CdSeO4·H2O (P2_1/c)
functional: r2SCAN meta-GGA
mean phonon frequency (Cd): 115 cm-1
mean phonon frequency (H): 1695 cm-1
mean phonon frequency (Se): 333 cm-1
mean phonon frequency (O): 438 cm-1

Ti3W(PO4)6 (R3), V_Ti, Wyckoff position 3a (0, 0, 0.22)
functional: r2SCAN with HSE06 band edges
remark: further charges may be stable
unpaired electrons (charge -4): 0.00

intermetallic Ca2AgAu3Sn4 (P-4m2)
functional: r2SCAN meta-GGA
absorption of a small sphere in water (400 to 700 nm): 19 μm²/μm³
absorption of a small sphere in water (700 to 1350 nm): 6.8 μm²/μm³

pyrochlore erbium ruthenate, for T = 300 K
functional: r2SCAN meta-GGA
lattice thermal conductivity: 4.4 W/(m K)
isotopically pure lattice thermal conductivity: 4.4 W/(m K)
lattice thermal conductivity in 100 nm grains: 2.7 W/(m K)
lattice thermal diffusivity: 1.6 mm²/s
isochoric heat capacity: 2.75 MJ/(m³ K)
heat capacity weighted anharmonic linewidth percent of frequency: 3.2

Ba2AgZn3Al4 (P-4m2)
functional: r2SCAN meta-GGA
electrons per atom (filled shells, Al 3p): 2.9
band centre from the Fermi level (filled shells, Al 3p): -2.17 eV

nickel cobalt iron sulfide (Ni4CoFeS8) (F-43m)
functional: r2SCAN meta-GGA
mean spins within spheres (Co): 1.97 μB
mean spins within spheres (Fe): 3.04 μB

intermetallic Ta14WRu (Cmmm)
functional: r2SCAN meta-GGA
remark: metallic, and in good metals electrons carry most of the heat
bulk over shear modulus: 3.00
longitudinal sound speed: 4.32 km/s
transverse sound speed: 2.08 km/s
mean sound speed: 2.34 km/s
Debye temperature: 268 K
minimum lattice thermal conductivity: 0.70 W/(m K)

ZrAs2 (Pnma)
functional: r2SCAN meta-GGA
mean Bader basin volume (Zr): 13.7 Å³
mean Bader basin volume (As): 21.9 Å³

calcium tin oxide (Ca2Sn3O8) (C2/m), non-spin-polarized
functional: r2SCAN+rVV10
energy of formation: -2.40 eV per atom

AgInSeS (I2_12_12_1)
functional: r2SCAN and r2SCAN+rVV10
electronic permittivity: 7.38
refractive index: 2.72
birefringence: 0.016
reflectance below the gap: 0.213
electronic polarisability: 16.7 Å³ per formula unit
highest polar longitudinal frequency: 331 cm-1

SnSiGe2 (Pmc2_1)
functional: HSE06 hybrid DFT
computed smallest direct gap: 0.385 eV

orthorhombic perovskite yttrium indium oxide
functional: HSE06 hybrid DFT
energy of formation: -2.63 eV per atom

In3SbTe3 (Cm), temperature: 300
functional: r2SCAN+rVV10
lattice thermal conductivity in its best direction at 300 K by the Boltzmann equation in r2SCAN: 2.59 W/(m K)
mean lattice thermal conductivity with one isotope of each element at 300 K by the Boltzmann equation in r2SCAN: 1.70 W/(m K)
share of the heat-carrying phonons' scattering that is by four-phonon collisions at 300 K by the Boltzmann equation in r2SCAN: 29.7 %
free path beyond which half of the heat is carried at 300 K by the Boltzmann equation in r2SCAN: 20.5 nm
lattice thermal conductivity along a at 300 K by the Boltzmann equation in r2SCAN: 1.27 W/(m K)
lattice thermal conductivity along b at 300 K by the Boltzmann equation in r2SCAN: 2.59 W/(m K)

intermetallic ScZrZn (Cmcm)
functional: r2SCAN meta-GGA
volume: 20.4 Å³ per atom

Ba3Ge6O12N2 (P-3)
functional: r2SCAN meta-GGA
mean on site force constant (Ba): 67 N/m
mean on site force constant (Ge): 573 N/m
mean on site force constant (O): 248 N/m
mean on site force constant (N): 393 N/m

MgAl2Te4 (I-42m)
functional: r2SCAN+rVV10
rms displacement along one axis at 0 K (Mg): 0.062 Å
rms displacement along one axis at 0 K (Al): 0.055 Å
rms displacement along one axis at 0 K (Te): 0.042 Å

CdGeCl4 (C2/m)
functional: GW (G0W0@HSE06)
computed smallest direct gap: 5.123 eV

sodium barium iridium hydride (NaBaIrH6) (F-43m)
functional: r2SCAN shifted to the HSE06 gap
refractive index at long wavelengths: 1.90
electronic permittivity: 3.61
refractive index at 589 nm: 1.94
Abbe number: 30
onset of direct absorption at 1 per μm: 4.84 eV
computed onset above band gap: 0.29 eV

intermetallic Pt3Cu4 (R3)
functional: r2SCAN meta-GGA
states at the Fermi level per eV per atom of its element (Pt 5d): 0.77
states at the Fermi level per eV per atom of its element (Cu 3d): 0.18

rubidium tetrafluoroberyllate (Pnma)
functional: r2SCAN meta-GGA
electrons per atom (filled shells, Rb 4p): 5.9
band centre from the valence band top (filled shells, Rb 4p): -6.71 eV
electrons per atom (filled shells, F 2p): 5.7
band centre from the valence band top (filled shells, F 2p): -1.03 eV

intermetallic TiCu2Al (F-43m), using the TiCu2Ga cell parameters
functional: HSE06 hybrid DFT
remark: without LO-TO splitting
top optical phonon: 352 cm⁻¹

Fe4OF7 (P2_1)
functional: HSE06 hybrid DFT
computed least direct gap: 1.72 eV

strontium palladium silicide (Sr2Pd2Si) (Fdd2)
functional: r2SCAN meta-GGA
bulk modulus: 59 GPa

Hf4MoAu3 (P4/mmm)
functional: r2SCAN meta-GGA
volume: 19.1 Å³ per atom

gold tin germanide (Au14SnGe) (Amm2)
functional: r2SCAN meta-GGA
states at the Fermi level per eV per atom of its element (Au 5d): 0.079
states at the Fermi level per eV per atom of its element (Sn 5s): 0.093
states at the Fermi level per eV per atom of its element (Sn 5p): 0.43
states at the Fermi level per eV per atom of its element (Ge 4s): 0.076
states at the Fermi level per eV per atom of its element (Ge 4p): 0.43

intermetallic Lu2CoNi3 (R-3m)
functional: DFT-LDA
net moment: 0.10 μB per atom

hafnium manganese arsenide (HfMn2As2) (I4/mmm), (110)-plane biaxial strain: +1%
functional: PET-OMat-S (machine-learned potential)
volume: 15.1 Å³ per atom

low-temperature phase manganese bismuth (P6_3/mmc)
functional: DFT (PBEsol)
electron phonon coupling lambda (carriers by spin, minority): 0.19
transport electron phonon coupling (carriers by spin, minority): 0.22

barium magnesium phosphide (BaMg2P2) (P-3m1)
functional: r2SCAN+rVV10 and r2SCAN
strongest infrared line: 289 cm-1
strongest infrared line's intensity: 1587 km/mol
total infrared intensity: 2669 km/mol
highest polar longitudinal frequency: 372 cm-1

RaOs2O6 (P212121)
functional: r2SCAN meta-GGA
bulk modulus: 107 GPa

A-type Y2O3 (P-3m1)
functional: r2SCAN shifted to the HSE06 gap
refractive index at 589 nm (across c): 2.03
refractive index at 589 nm (along c): 1.98
lab value: Y2O3 (Ia-3): refractive index = 1.9 (infrared material), refractive index = 1.92 (mean index)

hexagonal europium(III) oxide
functional: r2SCAN meta-GGA
mean phonon frequency (Eu): 137 cm-1
mean phonon frequency (O): 352 cm-1